formula; symmetry; case; method; result
antiperovskite Ti3AlC; -; -; PBEsol; frequency of the lowest Γ-point optical mode (negative values denote imaginary frequencies) 227.3 cm-1
Hf2InN; R-3m; -; PBEsol; "frequency of the lowest Γ-point optical mode (negative values denote imaginary frequencies) 83.51 cm-1; ρab (phonon-limited, 300 K) 20.91 micro-ohm cm; phonon resistivity ρph parallel to c at T = 300 K 24.33 micro-ohm cm; λep 0.346; electronic mean free path at T = 300 K 8.774 nm"
Ag2YGaSe4; I-4; -; r2SCAN; frequency of the lowest Γ-point optical mode (negative values denote imaginary frequencies) 20.59 cm-1
H5NBr2; Imm2; -; PBEsol+D3(BJ); frequency of the lowest Γ-point optical mode (negative values denote imaginary frequencies) 64.25 cm-1
BiRhI6; C2; -1.5% uniaxial strain along [100]; r2SCAN+D3(BJ); frequency of the lowest Γ-point optical mode (negative values denote imaginary frequencies) 19.81 cm-1
V3S2; I4/mmm; -; rev-vdW-DF2; frequency of the lowest Γ-point optical mode (negative values denote imaginary frequencies) 80.01 cm-1
Ga8TeSe7; P3m1; +0.75% [11-20] uniaxial strain; r2SCAN+D3(BJ); frequency of the lowest Γ-point optical mode (negative values denote imaginary frequencies) 11.81 cm-1
C10H10Cl4N2Pt; C2/m; at 3 GPa; r2SCAN+D3(BJ); frequency of the lowest Γ-point optical mode (negative values denote imaginary frequencies) 67.43 cm-1
Mg5ScPd3Zn3; Imm2; -; PBEsol; frequency of the lowest Γ-point optical mode (negative values denote imaginary frequencies) 10.77 cm-1
B4PAs2Sb; R3m; -; HSE06; frequency of the lowest Γ-point optical mode (negative values denote imaginary frequencies) 95.71 cm-1
Hf3ZrSe5Te3; P3m1; -; r2SCAN+rVV10; frequency of the lowest Γ-point optical mode (negative values denote imaginary frequencies) 14.35 cm-1
AuZnIn2; P63/mmc; -; PBEsol; frequency of the lowest Γ-point optical mode (negative values denote imaginary frequencies) -42.65 cm-1
BaSrCaB2O6; Cm; -; r2SCAN; "frequency of the lowest Γ-point optical mode (negative values denote imaginary frequencies) 87.57 cm-1; direction-averaged optical dielectric constant 3.126; isotropically averaged refractive index n(λ → ∞) 1.768"
AgGaTe2; I-42d; under biaxial strain of +3% in the (110) plane; PET-OMat-S (machine-learned potential); frequency of the lowest Γ-point optical mode (negative values denote imaginary frequencies) 30.88 cm-1
CuMnSb; P4/nmm; -; PBEsol; frequency of the lowest Γ-point optical mode (negative values denote imaginary frequencies) 84.26 cm-1
BaLaCa2Pt; P4/mmm; -; PBEsol; frequency of the lowest Γ-point optical mode (negative values denote imaginary frequencies) 39.31 cm-1
Ca2Ga3Al; Cm; -; r2SCAN; frequency of the lowest Γ-point optical mode (negative values denote imaginary frequencies) 103.9 cm-1
TaNiSi; F-43m; (001) plane strained biaxially by +2%, remaining dimensions unchanged; MACE-MPA-0 (machine-learned potential); frequency of the lowest Γ-point optical mode (negative values denote imaginary frequencies) 163.1 cm-1
BaMg2Cu2; I4/mmm; -1.5% [001] uniaxial strain; SG4; frequency of the lowest Γ-point optical mode (negative values denote imaginary frequencies) 95.78 cm-1
Cs3RbS2; P-4m2; at 1 GPa; PBEsol; "frequency of the lowest Γ-point optical mode (negative values denote imaginary frequencies) 43.91 cm-1; direction-averaged optical dielectric constant 3.666; isotropically averaged refractive index n(λ → ∞) 1.915; optical birefringence (extraordinary minus ordinary) -0.001"
Sc2ZrTe4; Cmmm; -; r2SCAN; frequency of the lowest Γ-point optical mode (negative values denote imaginary frequencies) 47.87 cm-1
LaMo2Si2C; P4/mmm; +0.8% uniaxial strain along [110]; PET-OMAD-S (machine-learned potential); frequency of the lowest Γ-point optical mode (negative values denote imaginary frequencies) 109.2 cm-1
InGa4AlSb6; P3m1; -4.5% uniaxial strain along [11-20], other dimensions held; PBEsol; frequency of the lowest Γ-point optical mode (negative values denote imaginary frequencies) 24.30 cm-1
MoPt8; I4/mmm; -; PET-OMat-S (machine-learned potential); frequency of the lowest Γ-point optical mode (negative values denote imaginary frequencies) 85.97 cm-1